{"compound": "K2RbOBr", "space_group": "P4/mmm", "method": "DFT-r2SCAN", "lowest zone-center optical phonon frequency (negative if imaginary) [1/cm]": 31.69}